HfPdCoSi2 [I-4m2] was studied in PET-OMat-S (machine-learned potential), where its unit-cell volume equals 145.9 Å³ and its number of atoms in the cell equals 10. platinum monosilicide [P63mc] was studied in PBE, where its unit-cell volume equals 78.38 Å³ and its number of formula units Z equals 2. Within r2SCAN, NaAu3TiTe4 [P-43m] is found to have a unit-cell volume of 272.1 Å³ and a number of atoms in the cell of 9. NiTi [P4/mmm] was studied in PBE, where its unit-cell volume (2 atoms) equals 26.96 Å³. MgHgZn3S5 [R3m] was studied in SG4, where its unit-cell volume (hexagonal axes) equals 630.1 Å³ and its number of formula units Z equals 3. Within PET-OMAD-S (machine-learned potential), TaMo2 [I4/mmm] is found to have a unit-cell volume of 96.06 Å³ and a number of formula units Z of 2. Within HISS, CaCu4As2 [R-3m] is found to have a unit-cell volume (hexagonal axes, 21 atoms) of 340.2 Å³ and a volume per atom of 16.20 Å³. Within r2SCAN, AgTeS [Pmn21] is found to have a unit-cell volume (6 atoms) of 147.2 Å³.